First-principles data

[PBE] orthorhombic NH4H2PO2 (Cmme): theoretical density = 1.40 g/cc, formation energy ΔEcp relative to the most competing phases = 27 meV atom⁻¹, cohesive energy = 3.65 eV per atom [experiment: density = 1.634 g/cm³ (298 K)]